1. Sc2HfN3 in No. 164, (10-12) surface plane: the study of adsorption in HSE06 (starting from r2SCAN's structures) HSE06 adsorption energy of H -0.33 eV, HSE06 adsorption energy of S -1.24 eV, E_ads(H) − E_ads(S) (HSE06) 0.91 eV
2. Th2Al2C3 in Pnnm, (031) surface: the study of adsorption in HSE06 (starting from r2SCAN's structures) (remark: at this coverage) HSE06 adsorption energy of H -0.39 eV
3. InAsS3 in No. 36, (010) surface plane: the study of adsorption in HSE06 (starting from r2SCAN+rVV10's structures) HSE06 adsorption energy of H 0.89 eV
4. NbIrB3 in No. 63, (131) surface plane: the study of adsorption in HSE06 (starting from r2SCAN's structures) HSE06 adsorption energy of H -0.524 eV